Within hybrid DFT (HSE06), BaCuLaSSe2 in Cmcm, #63 is found to have an ε_inf of 6.14, a refraction index of 2.48, a Δn of 0.126, a below-gap reflectance of 0.181 and an electronic contribution to the polarizability of 23.7 Å³ per formula unit.
HfZr2Sn2 in P4/mbm was studied in DFT (r2SCAN), where its volume equals 23 A^3/atom.
ClPoPr in P4/nmm, #129 was studied in r²SCAN+rVV10 shifted to the HSE06 gap, where its refractive index in the long-wavelength limit equals 3.07, its ε_inf equals 9.40, its refractive index n (λ = 589 nm) equals 3.63, its Δn(λ → ∞) equals 0.297, its birefringence (λ = 589 nm) equals 0.597 and its photon energy hν at the 1 per micron onset of direct absorption equals 1.04 eV.
Within DFT (r2SCAN), La2Ni3PdAs4 in P-4m2 is found to have a stiffness coefficient c11 of 186 GPa, a stiffness coefficient c12 of 84.5 GPa, a stiffness coefficient c13 of 90.4 GPa, a stiffness coefficient c33 of 197 GPa, a stiffness coefficient c44 of 62.6 GPa and a stiffness coefficient c66 of 42.4 GPa.
Within vdW-DF-C09, ordered Mg0.8Zn0.2Te in R-3m, #166 is found to have an average DOS within approximately ±0.2 eV of the Fermi level of 0.165 states/eV per atom.
Within MACE-MPA-0 (machine-learned potential), 2H delafossite copper aluminum dioxide (+1.6% biaxial strain in the (10-10) plane) is found to have a frequency of the lowest Γ-point optical mode (negative values denote imaginary frequencies) of 78.89 cm⁻¹.
Within r²SCAN+rVV10, GeNiSe3 in C2/m, #12 is found to have a shortest Ni–Se bond length of 2.32 Å and a shortest Ge–Se bond length of 2.35 Å.
Au3Ba2Sb4Zn in P-4m2, #115 was studied in r²SCAN+rVV10, where its formation energy per atom equals -0.7 eV atom⁻¹.